tetragonal Ni$_{9}$N (space group P4/mmm) was studied in r2SCAN (remark: the magnetic order is undecided), where its total spin moment per formula unit equals 5.42 μB.
Within r2SCAN, hexagonal potassium dicyanamide (space group P-62m) is found to have a magnetic moment of 0.00 μB/formula unit.
Within r2SCAN, monoclinic BaYFe$_{2}$O$_{6}$ (space group Pc) is found to have a net magnetic moment of 4.0 μB/formula unit.
Au3PTe4 (space group Pmn21) was studied in r²SCAN+rVV10, where its magnetic moment equals 0.00 μB/formula unit.
Within rev-vdW-DF2, trigonal Ge$_{2}$Te$_{3}$ (space group P-3m1) is found to have a total magnetic moment per formula unit of 0.00 μB.
monoclinic Na$_{3}$Cu(NO$_{3}$)(P$_{2}$O$_{7}$)·3H$_{2}$O (space group P2$_{1}$/m) was studied in r2SCAN, where its net moment equals 0.00 μB/formula unit.
Within r²SCAN+D4, orthorhombic Hg(NO$_{3}$)$_{2}$ (space group Ccce) is found to have a total magnetic moment per formula unit of 0.00 μB.
Within r2SCAN, hexagonal Hf$_{3}$Co$_{2}$RhGa$_{3}$ (space group P-62m) is found to have a magnetic moment per formula unit of 0.00 μB.
Within r2SCAN, monoclinic Pd$_{7}$Al$_{13}$ (space group Pm) is found to have a total spin moment of 0.00 μB per formula unit.
FeSn2Ge (space group Cmcm) was studied in r2SCAN (remark: the magnetic order is undecided), where its magnetic moment equals 2.57 μB/formula unit.
Within r2SCAN, tetragonal Zr$_{4}$PdCuGe$_{4}$P$_{2}$S$_{2}$ (space group P-4m2) is found to have a total spin moment of 0.00 μB/formula unit.
Within r2SCAN, Li6TlIrO6 (space group R-3m) is found to have a magnetic moment per formula unit of 0.00 μB.
Within r²SCAN+rVV10, orthorhombic BaGaN (space group Cmcm) is found to have a total spin moment per formula unit of 0.00 μB.
melilite-type Nd$_{2}$Be$_{2}$SiO$_{7}$ was studied in r²SCAN+rVV10 (remark: 4f moments left out), where its total magnetic moment equals 0.00 μB per formula unit.
rhombohedral Pd$_{3}$Pb$_{2}$Se$_{2}$ (space group R-3m) was studied in r2SCAN, where its net magnetic moment equals 0.00 μB/formula unit.
Within r²SCAN+rVV10, monoclinic Ba$_{5}$Bi$_{2}$O$_{2}$ (space group C2/m) is found to have a net magnetic moment per f.u. of 0.00 μB.